Computed values

Task: estimate the PET-MAD-S 1.6 (machine-learned potential) result for CuPt-ordered InGaSb2 (R3m).
Answer: unit-cell volume (hexagonal axes) 384.1 Å³, number of formula units Z 3 and volume per atom 32.01 Å³

Q: What does r2SCAN meta-GGA give for LaIrAs (I41md)?
A: The conventional cell volume (Z = 4) is 265.9 Å³.